First-principles data

Task: estimate the DFT-HSE06 result for Mg on Al's site in ScAl7N8 (Cm) (site 2a at 0.51 0 0.01) (remark: further charges may be stable).
Answer: 0–0 transition energy for electron capture starting from charge state 0 4.55 eV, relaxation energy for electron capture in charge state 0 0.73 eV, mean phonon energy Eph for capture of an electron by the 0 charge state 73 meV, lower-bound estimate of the Huang–Rhys parameter S for electron trapping in charge state 0 10.1, classical electron capture barrier for charge state 0 4.99 eV and peak emission energy Eem for electron capture at charge 0 (if radiative) 3.82 eV

Task: estimate the DFT-PBEsol result for Li3PTeSe3 (Cm, No. 8).
Answer: electron effective mass 0.83 m₀

Q: What does PET-MAD-S 1.6+D3(BJ) (machine-learned potential) give for TlGaSSe (P6_3mc, No. 186) (ε_biax = +3.6% in the (0001) plane)?
A: The strain-induced change in total energy is 16.95 meV atom⁻¹ and the average in-plane normal stress (+ tensile, − compressive) is 2.791 GPa.

Task: estimate the r2SCAN+D3(BJ) result for ScAl3S4F4 (P3m1) (on the lattice of Al3GaS4F4).
Answer: elastic tensor component C33 35.38 GPa, elastic tensor component C44 8.65 GPa and Poisson's ratio (Voigt–Reuss–Hill average) 0.350

Q: What does r2SCAN with HSE06 band edges give for V_Si in zircon (ZrSiO4)?
A: The number of unpaired electrons (q = +2) is 0.00, the number of unpaired electrons (q = +1) is 1, the number of unpaired electrons (q = 0) is 0.00, the number of unpaired electrons (q = -1) is 1, the number of unpaired electrons (q = -2) is 0.00 and the number of unpaired electrons (q = -4) is 0.00.

Q: What does r2SCAN+rVV10 give for C2/m Ga4GeO8(001) on Pm-3m RbGeI3(100)?
A: The ideal work of separation (W_sep) is 0.289 J/m2, the closest atomic contact across the interface is 2.06 Å and the interface dipole potential is -1.16 eV.

Task: estimate the DFT-r2SCAN result for Mg2Cu3In3 (P6_3/mcm, No. 193).
Answer: Cu 3d projected DOS at the Fermi level (states/eV per Cu atom) 0.062, In 5s projected DOS at the Fermi level (states/eV per In atom) 0.14 and In 5p projected DOS at the Fermi level (states/eV per In atom) 0.33

Q: What does r2SCAN-L give for InGa2BAs4 (R3m) (remark: doubtful: it includes the strain energy of another functional's geometry)?
A: The ΔHf is -0.11 eV atom⁻¹.